| Crystal | Symmetry | Case | Functional | Remark | Seebeck coefficient (1e+18 cm⁻³ doping, 600 K) [μV/K] | Seebeck coefficient (1e+19 cm⁻³ doping, 600 K) [μV/K] | Seebeck coefficient (1e+20 cm⁻³ doping, 600 K) [μV/K] | Seebeck coefficient (1e+21 cm⁻³ doping, 600 K) [μV/K] |
|---|---|---|---|---|---|---|---|---|
| zirconium platinum indium antimonide Zr₂Pt₂InSb | I4̄2d | free holes | HSE06+SOC | - | 638 | 440 | 246 | 87 |
| CuGeSiP₃ | Cm | free holes | HSE06+SOC | - | 64 | 344 | 186 | 36 |
| C₁₈H₁₅AgN₄O₄ | P1̄ | free holes | r2SCAN+SOC | The holes are so heavy that they may hop rather than move in bands, which the calculation assumes | 720 | 522 | 322 | 109 |
| Ca₂SrSbN | P4/mmm | free holes | r2SCAN+SOC | The undoped crystal's own electrons and holes change the coefficient by 10 μV/K or more up to 10¹⁸ per cm³ at 600 K and up to 10¹⁹ at 900 K, and the second set's often at heavier doping and lower temperature too. Those values hang on the gap, and on giving electrons and holes the same relaxation time. r2SCAN usually makes a gap too narrow. HSE06 gives these bands a gap of 0.87 eV | 435 | 272 | 125 | 59 |